First-principles data

LDA gives the titanium germanide Ti₅Ge₃ in P3̄1m a N(E) within ~0.4 eV of E_F of 0.779 states/eV per atom.

HSE06 gives a neutral Ti vacancy (14-fold site) in Ti3W in Cmcm (32-atom cell) a N(E) within ~0.4 eV of E_F of 0.945 states/eV per atom.

HSE03 gives neutral Vac(Hf) (next to 6 N) in Hf₂Nb₄CN₅ in P3m1 (48-atom host supercell) a N(E) within ~0.4 eV of E_F of 0.198 states/eV per atom.

LDA gives Ti3RhIr8 in P2/m a N(E) within ~0.4 eV of E_F of 0.754 states/eV per atom.

MS-B86bl gives Al(Ge) in ruthenium zinc gallium germanide Ru₄Zn₂GaGe in P4/mmm (substitution level 1/4) a N(E) within ~0.4 eV of E_F of 1.013 states/eV per atom.

vdW-DF2 predicts that the hafnium indium nitride Hf₂InN in P6₃/mmc has a N(E) within ~0.4 eV of E_F of 0.358 states/eV per atom.

LDA predicts that neutral Nᵢ in Au₅SiSb in P4/mmm (28-atom host supercell) has a N(E) within ~0.4 eV of E_F of 0.293 states/eV per atom.

r²SCAN+D3(BJ) gives the tantalum selenide Ta₂Se in P4/nmm a N(E) within ~0.4 eV of E_F of 0.550 states/eV per atom.

HLE17 gives Fe3PtNi4 in P-1 a N(E) within ~0.4 eV of E_F of 0.717 states/eV per atom, a spin polarisation in the vicinity of the Fermi level of -66.69 % and a largest single-site spin moment (m_max) of 3.009 μ_B.

TASK predicts that neutral Vac(Ni) in Mg-Ni compound MgNi in P6₃/mmc (36-atom host supercell) has a N(E) within ~0.4 eV of E_F of 0.629 states/eV per atom.

PBEsol gives Y(Ta) in bcc Ta (1.85% Y doping) a N(E) within ~0.4 eV of E_F of 1.279 states/eV per atom.

SCAN gives Nb₆ON₅ in I4/mmm a N(E) within ~0.4 eV of E_F of 0.546 states/eV per atom.

PBEsol predicts that the W-Ga compound WGa₁₂ in Im3̄ has a N(E) within ~0.4 eV of E_F of 0.317 states/eV per atom.

LDA predicts that the cesium rubidium osmium oxide CsRb₂OsO₄ in I4̄m2 has a N(E) within ~0.4 eV of E_F of 0.520 states/eV per atom, a spin polarisation in the vicinity of the Fermi level of 45.78 % and a largest single-site spin moment (m_max) of 0.561 μ_B.

HISS predicts that S substituting for N in HfTi3C2N2 in R-3m (1 in 8) has a N(E) within ~0.4 eV of E_F of 0.222 states/eV per atom.

r2SCAN gives Zr substituting for Nb in NbAu2 in I4/mmm (1 in 9) a N(E) within ~0.4 eV of E_F of 0.635 states/eV per atom.